Crystal, Space group, System, Theory, Remark, Result
AuGeAs, "C2, monoclinic", at T = 300 K, DFT (r2SCAN), -, intragrain lattice thermal conductivity along a for a grain size of 100 nm 6.1 W/mK; intragranular κ_lat along the b axis (grain size 100 nm) 9.4 W/mK; lattice thermal conductivity κL of an individual 100 nm crystallite along the c axis 10 W/mK
Hg(PF6)I, "P1, triclinic", -, r²SCAN+rVV10, -, hole mass mh at 15 degrees from [110] 2.2 mₑ; hole mass mh at 10 degrees from [1−10] 4.2 mₑ
RbK5As2, P3m1, -, hybrid DFT (HSE06), -, calculated Eg 0.67 eV
InVO4, "I41/a, tetragonal", -, r²SCAN+D3(BJ)-ATM, -, mean electronic dielectric constant ε∞ 5.318; zero-frequency electronic refractive index (directional average) 2.306; optical birefringence (extraordinary minus ordinary) -0.141
Mg3BN3, "P4/mmm, tetragonal", "substitutional Pt on the B site, 1 in every 8 substituted", PBEsol+SOC, -, net spin magnetisation per cell 1.088 μB; largest local spin magnetic moment μ_spin 0.577 μB; maximum magnitude of the site-projected orbital moment 0.080 μB
Cu6AsSe2, C2/c, -, DFT (r2SCAN), -, "resistivity × MFP, worst axis 33.9 ×10⁻¹⁶ Ω m²"
NaBa2IO6, "Fm-3m, cubic", p-type carriers, r²SCAN + spin-orbit coupling, -, "Seebeck coefficient (1e+18 cm⁻³ doping, 300 K) 769 uV/K; Seebeck coefficient (1e+19 cm⁻³ doping, 300 K) 570 uV/K; Seebeck coefficient (1e+20 cm⁻³ doping, 300 K) 373 uV/K; Seebeck coefficient (1e+21 cm⁻³ doping, 300 K) 182 uV/K"
Sc2Mg3Ag3, "R3m, rhombohedral", -, DFT (r2SCAN), -, stiffness matrix element C11 119 GPa; stiffness matrix element C12 51.9 GPa; stiffness matrix element C13 35.6 GPa; stiffness matrix element C33 136 GPa; stiffness matrix element C44 22.8 GPa; stiffness matrix element C14 -14.4 GPa
C24H24MnN6O8S2, "P-1, triclinic", -, r²SCAN+rVV10, -, me* (12° from [101]) 4.0 mₑ; me* (30° from [1−10]) 12 mₑ; me* (6° from [110]) 15 mₑ
AgAlTeSe, "Cc, monoclinic", -, DFT (r2SCAN), -, heat of formation -0.58 eV/atom
La2H2ClI3, "P3m1, trigonal", cell parameters taken from Y2H2ClI3, HSE06+D3, -, calculated Eg 3.65 eV
TiVMo2, P4/mmm, -, DFT (r2SCAN), -, cell volume per atom 15.0 Å³ per atom
GaTi4Se4S4, "F-43m, cubic", -, DFT (r2SCAN), -, quadrupole asymmetry parameter for selenium 0.01; principal EFG component Vzz at the S site -0.51 ×10²¹ V/m²; quadrupole asymmetry parameter for sulfur 0.07; S NQCC (absolute value) 0.863 MHz; S NQR frequency ν_NQR (highest line) 0.432 MHz
YMgGaS4, "Imma, orthorhombic", at T = 300 K, DFT (r2SCAN), -, intragrain lattice thermal conductivity along a for a grain size of 100 nm 3.5 W/mK; intragranular κ_lat along the b axis (grain size 100 nm) 3.3 W/mK; lattice thermal conductivity κL of an individual 100 nm crystallite along the c axis 2.8 W/mK
amorphous Hf0.79Y0.21O1.676N0.146, -, -, r²SCAN+rVV10, a learned potential made the glass, site-averaged Hf Born charge 4.89 e; site-averaged N Born charge -3.11 e; site-averaged O Born charge -2.53 e; site-averaged Y Born charge 3.91 e
La6CoPd2, "P21/c, monoclinic", -, DFT (r2SCAN), -, stiffness matrix element C46 0.0 GPa
EuPtGe3, "I4mm, tetragonal", -, DFT (r2SCAN), -, partial DOS of Eu 5d states at EF per eV and Eu atom 0.20; partial DOS of Eu 4f states at EF per eV and Eu atom 0.50; partial DOS of Pt 5d states at EF per eV and Pt atom 0.19; partial DOS of Ge 4s states at EF per eV and Ge atom 0.046; partial DOS of Ge 4p states at EF per eV and Ge atom 0.27
HCl, "Pnma, orthorhombic", P = 1.5 GPa, DFT (LDA), -, harmonic average of the effective mass of holes over crystal directions 1.029 mₑ
FrLi2Cl3, Pbcn, -, r²SCAN+rVV10, -, n(Cl 3p) per atom summed over filled states 5.8; band center ε_3p − E_VBM of occupied Cl states -0.84 eV
MnCo8, I4/mmm, -, DFT (r2SCAN), -, magnetization M 2.00 Bohr magnetons per atom
YAgZnAl, F-43m, -, DFT (r2SCAN), -, imaginary part of the interband dielectric function at 0.5 eV 2.0; imaginary part of the interband dielectric function at 0.75 eV 4.9; imaginary part of the interband dielectric function at 1 eV 6.6; imaginary part of the interband dielectric function at 1.25 eV 9.6; imaginary part of the interband dielectric function at 1.5 eV 16; imaginary part of the interband dielectric function at 2 eV 35
Sr2Pd2Pt2P3, "I-4m2, tetragonal", -, DFT (r2SCAN), -, stiffness matrix element C11 179 GPa; stiffness matrix element C12 85.4 GPa; stiffness matrix element C13 81.5 GPa; stiffness matrix element C33 211 GPa; stiffness matrix element C44 47.1 GPa; stiffness matrix element C66 45.6 GPa
Y2GeAs, "Cmcm, orthorhombic", (131) surface plane, r²SCAN+rVV10, -, surface formation energy 1.23 J/m²
MgGaAlGe, "Pm, monoclinic", -, DFT (r2SCAN), -, unscreened plasma energy of the conduction electrons 6.88 eV; lowest principal unscreened plasma frequency 4.64 eV; energy of the lowest plasmon mode 14.65 eV; −Re(ε)/Im(ε) at a wavelength of 633 nm 0.16; opaque-surface solar absorptance α_sol 27 %; luminous transmittance of a 10 nm thick film 7 %